Q: What does DFT-HSE06 give for PbInAu4Sb2 in Fmmm, No. 69?
A: The volume of the unit cell (Z = 4) is 758.7 Å³ and the volume per atom is 23.71 Å³.

Q: What does DFT-PBEsol give for CdP2 in I4122, No. 98?
A: The volume of the unit cell (12 atoms) is 260.5 Å³ and the volume per atom is 21.71 Å³.